First-principles data

LaOS in Cmce (T = 600 K) was studied in DFT (r2SCAN), where its heat-carrier mean free path (median) equals 14 nm, its median v_g (heat carriers) equals 2.8 km/s and its median phonon lifetime (heat-carrying modes) equals 5.0 ps.
CsRbTl2Te2 in P-3m1 was studied in r²SCAN+rVV10 shifted to the HSE06 gap, where its ordinary refractive index at 589 nm equals 3.43 and its n (E ∥ c, λ = 589 nm) equals 3.27.